First-principles data

[r²SCAN with HSE06 band edges] Ga3AlO6 (P-1), N on O's site, site 2i at 0.45 0.35 0.94 (remark: further charges may be stable): zero-phonon line energy E_ZPL for capture of an electron by the defect with charge 0 = 2.70 eV, relaxation energy for electron capture in charge state 0 = 1.20 eV, average phonon energy ⟨ħω⟩ for electron trapping at a defect of charge 0 = 66 meV, Huang–Rhys factor S (lower bound, electron capture, q = 0) = 18.3, classical electron capture barrier ΔEb (initial charge 0) = 0.47 eV, emission peak energy for radiative electron capture in charge state 0 = 1.50 eV
[r²SCAN with HSE06 band edges] monoclinic zirconium oxide, Cr interstitial defect (Cr_i) (remark: further charges may be stable): zero-phonon line energy E_ZPL for capture of an electron by the defect with charge +3 = 2.84 eV, relaxation energy for electron capture in charge state +3 = 1.35 eV, average phonon energy ⟨ħω⟩ for electron trapping at a defect of charge +3 = 51 meV, Huang–Rhys factor S (lower bound, electron capture, q = +3) = 26.2, classical electron capture barrier ΔEb (initial charge +3) = 0.41 eV, emission peak energy for radiative electron capture in charge state +3 = 1.49 eV
[r²SCAN with HSE06 band edges] calcium metagermanate perovskite (Pnma), Ge self-interstitial (Ge_i) (remark: further charges may be stable): zero-phonon energy for hole capture at a centre of charge +2 = 2.18 eV, lattice relaxation energy for hole capture by the +2 charge state = 1.23 eV, mean phonon energy Eph for capture of a hole by the +2 charge state = 62 meV, Huang–Rhys factor S (lower bound, hole capture, q = +2) = 19.9, PL band maximum ħω_max for radiative capture of a VBM hole in charge state +2 = 0.96 eV
[r²SCAN with HSE06 band edges] orthorhombic trilithium heptaphosphide (Li3P7) (P2_12_12_1), S dopant on a P site (S_P), site 4a at 0.03 0.93 0.23 (remark: further charges may be stable): zero-phonon energy for hole capture at a centre of charge -1 = 1.42 eV, lattice relaxation energy for hole capture by the -1 charge state = 0.85 eV, mean phonon energy Eph for capture of a hole by the -1 charge state = 18 meV, Huang–Rhys factor S (lower bound, hole capture, q = -1) = 48.2, classical barrier height Eb for nonradiative h⁺ capture at q = -1 = 0.10 eV, PL band maximum ħω_max for radiative capture of a VBM hole in charge state -1 = 0.57 eV
[r²SCAN with HSE06 band edges] corundum (aluminium oxide), P dopant on an Al site (P_Al) (remark: further charges may be stable): zero-phonon energy for hole capture at a centre of charge 0 = 4.58 eV, lattice relaxation energy for hole capture by the 0 charge state = 1.65 eV, mean phonon energy Eph for capture of a hole by the 0 charge state = 82 meV, Huang–Rhys factor S (lower bound, hole capture, q = 0) = 20.2, classical barrier height Eb for nonradiative h⁺ capture at q = 0 = 1.31 eV, PL band maximum ħω_max for radiative capture of a VBM hole in charge state 0 = 2.93 eV
[r²SCAN with HSE06 band edges] orthorhombic iron disulphide, O dopant on a S site (O_S): zero-phonon energy for hole capture at a centre of charge -1 = 1.74 eV, lattice relaxation energy for hole capture by the -1 charge state = 0.46 eV, mean phonon energy Eph for capture of a hole by the -1 charge state = 23 meV, Huang–Rhys factor S (lower bound, hole capture, q = -1) = 20.2, classical barrier height Eb for nonradiative h⁺ capture at q = -1 = 0.90 eV, PL band maximum ħω_max for radiative capture of a VBM hole in charge state -1 = 1.28 eV
[r²SCAN+rVV10 with HSE06 band edges] high-temperature germanium disulphide, antisite Ge on the S sublattice (Ge_S), site 4e at 0.33 0.03 0.8: zero-phonon line energy E_ZPL for capture of an electron by the defect with charge +2 = 2.37 eV, relaxation energy for electron capture in charge state +2 = 1.03 eV, average phonon energy ⟨ħω⟩ for electron trapping at a defect of charge +2 = 16 meV, classical electron capture barrier ΔEb (initial charge +2) = 0.43 eV, emission peak energy for radiative electron capture in charge state +2 = 1.34 eV, emission bandwidth at 300 K for electron capture by a center of charge +2 = 0.55 eV
[r²SCAN with HSE06 band edges] monoclinic Li4SeO5 (C2/c), O vacancy (V_O), site 8f at 0.18 0.33 0.66 (remark: further charges may be stable): zero-phonon line energy E_ZPL for capture of an electron by the defect with charge +1 = 2.43 eV, relaxation energy for electron capture in charge state +1 = 1.59 eV, average phonon energy ⟨ħω⟩ for electron trapping at a defect of charge +1 = 60 meV, Huang–Rhys factor S (lower bound, electron capture, q = +1) = 26.6, classical electron capture barrier ΔEb (initial charge +1) = 0.11 eV, emission peak energy for radiative electron capture in charge state +1 = 0.84 eV